First-principles data

r²SCAN gives rhombohedral copper chromium disulfide [R3m] a turn angle per unit length of the magnetic spiral of 0 ° per nm and an angle away from parallel or antiparallel alignment for the spiral's nearest rotating spins of 0.00 deg.